DFT results

With HSE06+SOC, we obtain for holes in KSc2F7 (Cmmm) (remark: The holes are so heavy that they may hop rather than move in bands, which the calculation assumes) a peak relaxation-time-normalized power factor at room temperature of 18 ×10¹⁰ W/(m K² s), a peak relaxation-time-normalized power factor at 600 K of 22 ×10¹⁰ W/(m K² s) and a peak relaxation-time-normalized power factor at 900 K of 22 ×10¹⁰ W/(m K² s).
Calculations on Fe5Ir (Cmmm, no. 65) with r²SCAN yield an E_form of -0.12 eV atom⁻¹.
With r²SCAN, we obtain for AgNi2Se3 (P-3m1) (remark: metallic, and in good metals electrons carry most of the heat) a Pugh's ductility index (B/G) of 2.78, a speed of sound (longitudinal) of 3.71 km s⁻¹, a shear wave velocity of 1.83 km s⁻¹, a mean sound speed of 2.05 km s⁻¹, a Debye characteristic temperature of 231 K and a minimum lattice thermal conductivity κ_min of 0.59 W/(m·K).
Calculations on Sn2BiSbTe5 (P1, no. 1) (P1 order with 67% unlike pairs) with r²SCAN yield a volume per atom of 34.8 Å³ per atom.